A-site-ordered perovskite Mn4Cu3YO12 / DFT-r2SCAN / cell volume V (Z = 2) 378.4 Å³
Zn2STe (#160) / DFT-r2SCAN / cell volume V (hexagonal axes, 36 atoms) 862.5 Å³
Al2InScN4 (#156) / PET-OMat-S (machine-learned potential) / cell volume V 103.5 Å³ / number of formula units Z 1 / volume per atom 12.94 Å³
BiOF (#166) / DFT-r2SCAN / cell volume V (hexagonal axes) 278.1 Å³ / number of atoms in the cell 18